Computed values

With PET-OMat-S (machine-learned potential), we obtain for rock-salt CaSe [Fm-3m] a volume of 26.6 Å³/atom.

Calculations on Y2CBr2 [R-3m, #166] with r2SCAN+rVV10 yield a volume of 23.6 Å³/atom.

Calculations on NbV [Pm-3m] with LDA yield a volume of 14.9 Å³/atom.

With r²SCAN, we obtain for ScGaO3 [C2/m] a volume of 11.8 Å³/atom.

Calculations on CsBaZrF7 [Cmcm] with r²SCAN yield a volume of 20.5 Å³/atom.

Calculations on Tl3Zr4Lu [I4/mcm, #140] with r²SCAN yield a volume of 23.6 Å³/atom.

Calculations on CuNa2As [Cmcm, #63] with r2SCAN+rVV10 yield a volume of 20.4 Å³/atom.

Calculations on TlK2Cl3 [Cmmm, #65] with r²SCAN yield a volume of 30.4 Å³/atom.